Calculations on orthorhombic Nb2VCN2 [Immm] with PBEsol (remark: doubtful) yield a unit cell volume of 122.8 Å³ and a number of atoms in the cell of 12.
With PBEsol, we obtain for rhombohedral B5Al3N4As4 [R3m] a conventional cell volume (hexagonal axes) of 559.2 Å³ and a number of atoms in the cell of 48.
Calculations on monoclinic Ga7Fe21O40 [C2] with r²SCAN+U yield a unit-cell volume of 1463 Å³, a number of atoms in the cell of 136 and a volume per atom of 10.76 Å³.
With rev-vdW-DF2, we obtain for rhombohedral Ge6SnTe8 [R-3] a cell volume (hexagonal axes) of 1362 Å³ and a number of atoms in the cell of 45.
Calculations on rhombohedral Li2SnF6 (lithium hexafluorostannate) [R-3] with r²SCAN+rVV10 yield a cell volume V (hexagonal axes) of 314.8 Å³, a number of formula units Z of 3 and a volume per atom of 11.66 Å³.
With r²SCAN+rVV10, we obtain for RbSnTe3 [P-1] a unit cell volume of 400.0 Å³, a number of formula units Z of 2 and a volume per atom of 40.00 Å³.
With r2SCAN, we obtain for orthorhombic Au6Ca5 [Immm] a cell volume V of 563.2 Å³ and a number of atoms in the cell of 22.
With r2SCAN, we obtain for tetragonal Al2PtRh [P4/mmm] a unit-cell volume (4 atoms) of 55.28 Å³ and a volume per atom of 13.82 Å³.
With PBEsol, we obtain for monoclinic SnCd2GeP2Sb2 [C2] a cell volume (16 atoms) of 444.2 Å³.
With r2SCAN, we obtain for orthorhombic Th2S3 (thorium sesquisulfide) [Pnma] a volume of the unit cell of 469.6 Å³ and a number of atoms in the cell of 20.
Calculations on rhombohedral Ta4Ti [R-3m] with PBEsol yield a cell volume V (hexagonal axes) of 261.0 Å³ and a number of formula units Z of 3.
With PBE, we obtain for orthorhombic Ti2SrCaO6 [Amm2] a unit cell volume (20 atoms) of 244.0 Å³.